Formula & Space group & System & Theory & κ$_{ph}$ [W/mK] & Isotopically pure lattice thermal conductivity [W/mK] & Lattice thermal conductivity at a grain size of 100 nm [W/mK] & Thermal diffusivity of the lattice [mm²/s] & C$_{V}$/V [MJ/(m³ K)] & Anharmonic phonon line width in % of frequency (heat-capacity-weighted average) \\
\hline
Nd$_{2}$O$_{2}$Se & P$\bar{3}$m1 & temperature: 600 K & r2SCAN & 6.2 & 6.3 & 4.6 & 3.0 & 2.05 & 3.0 \\